Calculated properties

Ta3Ru4Al (R-3m) was studied in r2SCAN, where its unit cell volume (hexagonal axes, Z = 3) equals 362.0 Å³.
Li2NbVTe4 (#187) was studied in PBEsol, where its unit-cell volume (Z = 1) equals 171.5 Å³.
Within LDA, Al4N3P (#8) is found to have a unit-cell volume (16 atoms) of 196.3 Å³.
Within SG4, SrPtCuZn (#160) is found to have a cell volume (hexagonal axes) of 253.0 Å³ and a number of formula units Z of 3.
CdB2TiO6 (#148) was studied in PBEsol, where its volume of the unit cell (hexagonal axes) equals 302.0 Å³ and its number of atoms in the cell equals 30.
BaFe2Se3 (#62) was studied in r²SCAN+D3, where its cell volume (24 atoms) equals 595.0 Å³.
Within r²SCAN+rVV10, Pb3MgO (Pm-3m) is found to have a volume of the conventional unit cell (Z = 1) of 123.3 Å³.
TaNiRuB2 (Imm2) was studied in r2SCAN, where its cell volume V equals 102.6 Å³ and its number of atoms in the cell equals 10.
BeH2B2O5 (#4) was studied in PBE, where its unit cell volume (Z = 2) equals 138.2 Å³ and its volume per atom equals 6.910 Å³.
Within SevenNet-0 (machine-learned potential), InAl3P2Sb2 (#8) is found to have a cell volume of 421.7 Å³ and a number of formula units Z of 2.
InB3P4 (P-43m) was studied in PBEsol, where its conventional cell volume equals 116.8 Å³ and its number of formula units Z equals 1.
Within r²SCAN+rVV10, CsBa2SnS4Cl (#140) is found to have a volume of the conventional unit cell (36 atoms) of 1078 Å³.
Within HSE06+D3(BJ), AgHSe (#39) (remark: doubtful: it relaxed to a cell whose proportions differ from the given one's by over 8%) is found to have a unit cell volume (12 atoms) of 235.5 Å³.
Within PBEsol, Nb2SbO7F (#65) is found to have a unit cell volume (Z = 2) of 264.0 Å³.
NbNi3 (#223) was studied in r²SCAN-L, where its volume of the conventional unit cell equals 99.99 Å³ and its number of atoms in the cell equals 8.
Ti2TaNbC4 (Pmm2) was studied in LDA, where its volume of the unit cell equals 82.45 Å³ and its number of formula units Z equals 1.